Formula & Space group & System & Functional & Result \\
\hline
tetragonal HfSiS4 & I4_1/amd, no. 141 & - & DFT (PBEsol) & min. optical phonon freq. at Γ (imag. as negative) -52.81 cm-1; mean electronic dielectric constant ε∞ 8.779; static refractive index n(0) averaged over directions 2.963 \\
epsilon-titanium hydride & - & sheared by +3.38% between the [001] and [110] axes & DFT (PBEsol) & min. optical phonon freq. at Γ (imag. as negative) 1124 cm-1; electron-phonon coupling parameter 0.243; mean free path of electrons at 300 K 7.818 nm \\